First-principles data

Q: What does r2SCAN+U and HSE06 give for Ba₂V₃O₈(OH) (P2₁/m, monoclinic)?
A: The frequency of the strongest IR mode is 3296 cm^-1, the absolute infrared intensity of the most intense band is 2630 km/mol, the total integrated IR intensity is 13510 km/mol and the maximum polar-mode LO frequency ω_LO is 3323 cm^-1.

Q: What does r2SCAN meta-GGA give for Ca₃BiO₃Cl₃ (Pnma, orthorhombic)?
A: The frequency of the strongest IR mode is 518 cm^-1, the absolute infrared intensity of the most intense band is 668 km/mol, the total integrated IR intensity is 4576 km/mol and the maximum polar-mode LO frequency ω_LO is 620 cm^-1.

Q: What does r2SCAN meta-GGA give for Mg2CdZnO4 (I-42m)?
A: The frequency of the strongest IR mode is 409 cm^-1, the absolute infrared intensity of the most intense band is 1554 km/mol, the total integrated IR intensity is 4048 km/mol and the maximum polar-mode LO frequency ω_LO is 631 cm^-1.

Q: What does r2SCAN meta-GGA give for Hf₇TiO₁₆ (P1, triclinic)?
A: The frequency of the strongest IR mode is 260 cm^-1, the absolute infrared intensity of the most intense band is 2398 km/mol, the total integrated IR intensity is 26737 km/mol and the maximum polar-mode LO frequency ω_LO is 801 cm^-1.

Q: What does r2SCAN and HSE06 give for Ba₃Y₂Cu₂PtO₁₀ (C2/m, monoclinic)?
A: The frequency of the strongest IR mode is 566 cm^-1, the absolute infrared intensity of the most intense band is 1934 km/mol, the total integrated IR intensity is 11387 km/mol and the maximum polar-mode LO frequency ω_LO is 669 cm^-1.

Task: estimate the r2SCAN meta-GGA result for CaTi₂O₅ (Pbam, orthorhombic).
Answer: frequency of the strongest IR mode 292 cm^-1, absolute infrared intensity of the most intense band 1546 km/mol, total integrated IR intensity 12025 km/mol and maximum polar-mode LO frequency ω_LO 833 cm^-1

Q: What does r2SCAN+rVV10 and r2SCAN give for BaTbAgS₃ (C2/m, monoclinic)?
A: The frequency of the strongest IR mode is 176 cm^-1, the absolute infrared intensity of the most intense band is 529 km/mol, the total integrated IR intensity is 2361 km/mol and the maximum polar-mode LO frequency ω_LO is 303 cm^-1.

Task: estimate the r2SCAN+rVV10 and r2SCAN result for ZrP₂O₆F₂ (P3̄m1, trigonal).
Answer: frequency of the strongest IR mode 1099 cm^-1, absolute infrared intensity of the most intense band 7162 km/mol, total integrated IR intensity 11068 km/mol and maximum polar-mode LO frequency ω_LO 1291 cm^-1

Task: estimate the r2SCAN+rVV10 and r2SCAN result for AgInGeTe₄ (I4̄, tetragonal).
Answer: frequency of the strongest IR mode 170 cm^-1, absolute infrared intensity of the most intense band 208 km/mol, total integrated IR intensity 743 km/mol and maximum polar-mode LO frequency ω_LO 234 cm^-1

Q: What does PBEsol+U give for Ca₃Ru₂O₇ (Cmc2₁, orthorhombic)?
A: The frequency of the strongest IR mode is 521 cm^-1, the absolute infrared intensity of the most intense band is 2571 km/mol, the total integrated IR intensity is 14192 km/mol and the maximum polar-mode LO frequency ω_LO is 693 cm^-1.

Task: estimate the r2SCAN+rVV10 and r2SCAN result for YBiTe₃ (R3m, rhombohedral).
Answer: frequency of the strongest IR mode 144 cm^-1, absolute infrared intensity of the most intense band 527 km/mol, total integrated IR intensity 1434 km/mol and maximum polar-mode LO frequency ω_LO 194 cm^-1

Task: estimate the r2SCAN+U and HSE06 result for CaNi₂O₄ (C2/c, monoclinic).
Answer: frequency of the strongest IR mode 501 cm^-1, absolute infrared intensity of the most intense band 599 km/mol, total integrated IR intensity 3707 km/mol and maximum polar-mode LO frequency ω_LO 709 cm^-1

Task: estimate the r2SCAN meta-GGA result for BaHo₂ZnO₅ (Pnma, orthorhombic).
Answer: frequency of the strongest IR mode 296 cm^-1, absolute infrared intensity of the most intense band 1241 km/mol, total integrated IR intensity 6561 km/mol and maximum polar-mode LO frequency ω_LO 608 cm^-1

Task: estimate the r2SCAN meta-GGA result for Sr₃MgGe₂O₈ (C2/c, monoclinic).
Answer: frequency of the strongest IR mode 730 cm^-1, absolute infrared intensity of the most intense band 845 km/mol, total integrated IR intensity 7882 km/mol and maximum polar-mode LO frequency ω_LO 858 cm^-1

Q: What does r2SCAN meta-GGA give for NaScP₂S₆ (Fdd2, orthorhombic)?
A: The frequency of the strongest IR mode is 292 cm^-1, the absolute infrared intensity of the most intense band is 526 km/mol, the total integrated IR intensity is 3493 km/mol and the maximum polar-mode LO frequency ω_LO is 613 cm^-1.

Q: What does r2SCAN meta-GGA give for Sr₆(BP₄O₁₆)(PO₄) (I4̄c2, tetragonal)?
A: The frequency of the strongest IR mode is 1150 cm^-1, the absolute infrared intensity of the most intense band is 3516 km/mol, the total integrated IR intensity is 20142 km/mol and the maximum polar-mode LO frequency ω_LO is 1219 cm^-1.

Q: What does r2SCAN meta-GGA give for AgScW₂O₈ (C2/c, monoclinic)?
A: The frequency of the strongest IR mode is 758 cm^-1, the absolute infrared intensity of the most intense band is 2995 km/mol, the total integrated IR intensity is 14547 km/mol and the maximum polar-mode LO frequency ω_LO is 912 cm^-1.

Task: estimate the r2SCAN meta-GGA result for LaGaO₃ (Pm3̄m, cubic).
Answer: frequency of the strongest IR mode 269 cm^-1, absolute infrared intensity of the most intense band 1879 km/mol, total integrated IR intensity 4458 km/mol and maximum polar-mode LO frequency ω_LO 716 cm^-1

Task: estimate the r2SCAN+rVV10 and r2SCAN result for AgP₁₅ (P1̄, triclinic).
Answer: frequency of the strongest IR mode 264 cm^-1, absolute infrared intensity of the most intense band 45.9 km/mol, total integrated IR intensity 321 km/mol and maximum polar-mode LO frequency ω_LO 474 cm^-1

Q: What does r2SCAN meta-GGA give for GaAl₃As₄ (P4̄3m, cubic)?
A: The frequency of the strongest IR mode is 354 cm^-1, the absolute infrared intensity of the most intense band is 1651 km/mol, the total integrated IR intensity is 2433 km/mol and the maximum polar-mode LO frequency ω_LO is 395 cm^-1.

Q: What does r2SCAN+U and PBEsol+U give for Ca₃V₂Si₃O₁₂ (P1̄, triclinic)?
A: The frequency of the strongest IR mode is 805 cm^-1, the absolute infrared intensity of the most intense band is 1645 km/mol, the total integrated IR intensity is 17036 km/mol and the maximum polar-mode LO frequency ω_LO is 979 cm^-1.

Task: estimate the r2SCAN+rVV10 and r2SCAN result for NH4In(C2O4)2·2H2O (P6222).
Answer: frequency of the strongest IR mode 1643 cm^-1, absolute infrared intensity of the most intense band 3459 km/mol, total integrated IR intensity 16264 km/mol and maximum polar-mode LO frequency ω_LO 3640 cm^-1

Task: estimate the r2SCAN+rVV10 and r2SCAN result for LaCuMgTe₃ (P2₁/m, monoclinic).
Answer: frequency of the strongest IR mode 169 cm^-1, absolute infrared intensity of the most intense band 434 km/mol, total integrated IR intensity 1755 km/mol and maximum polar-mode LO frequency ω_LO 244 cm^-1

Task: estimate the r2SCAN meta-GGA result for Mg₂ScTaO₆ (R3, rhombohedral).
Answer: frequency of the strongest IR mode 410 cm^-1, absolute infrared intensity of the most intense band 1703 km/mol, total integrated IR intensity 10572 km/mol and maximum polar-mode LO frequency ω_LO 799 cm^-1

Task: estimate the r2SCAN+U and HSE06 result for Co₂TeO₃ (C2/c, monoclinic).
Answer: frequency of the strongest IR mode 504 cm^-1, absolute infrared intensity of the most intense band 983 km/mol, total integrated IR intensity 3787 km/mol and maximum polar-mode LO frequency ω_LO 654 cm^-1

Task: estimate the r2SCAN meta-GGA result for CsBO2 (R-3c).
Answer: frequency of the strongest IR mode 1409 cm^-1, absolute infrared intensity of the most intense band 1142 km/mol, total integrated IR intensity 2586 km/mol and maximum polar-mode LO frequency ω_LO 1475 cm^-1

Task: estimate the r2SCAN meta-GGA result for ZnScAlS₄ (Imma, orthorhombic).
Answer: frequency of the strongest IR mode 298 cm^-1, absolute infrared intensity of the most intense band 1066 km/mol, total integrated IR intensity 4280 km/mol and maximum polar-mode LO frequency ω_LO 437 cm^-1

Task: estimate the r2SCAN meta-GGA result for CaYAlO₄ (I4mm, tetragonal).
Answer: frequency of the strongest IR mode 366 cm^-1, absolute infrared intensity of the most intense band 1556 km/mol, total integrated IR intensity 5699 km/mol and maximum polar-mode LO frequency ω_LO 867 cm^-1

Q: What does r2SCAN+U and HSE06 give for KV(SO₄)₂ (R3̄, rhombohedral)?
A: The frequency of the strongest IR mode is 1018 cm^-1, the absolute infrared intensity of the most intense band is 5275 km/mol, the total integrated IR intensity is 9564 km/mol and the maximum polar-mode LO frequency ω_LO is 1289 cm^-1.

Q: What does r2SCAN meta-GGA give for thortveitite-type Cd₂V₂O₇?
A: The frequency of the strongest IR mode is 702 cm^-1, the absolute infrared intensity of the most intense band is 3575 km/mol, the total integrated IR intensity is 12306 km/mol and the maximum polar-mode LO frequency ω_LO is 996 cm^-1.

Task: estimate the r2SCAN+U and HSE06 result for Mg₂TaVO₆ (R3, rhombohedral).
Answer: frequency of the strongest IR mode 406 cm^-1, absolute infrared intensity of the most intense band 1660 km/mol, total integrated IR intensity 11126 km/mol and maximum polar-mode LO frequency ω_LO 813 cm^-1

Q: What does r2SCAN+rVV10 and r2SCAN give for ScSbSe₃ (P2₁/m, monoclinic)?
A: The frequency of the strongest IR mode is 189 cm^-1, the absolute infrared intensity of the most intense band is 594 km/mol, the total integrated IR intensity is 1955 km/mol and the maximum polar-mode LO frequency ω_LO is 285 cm^-1.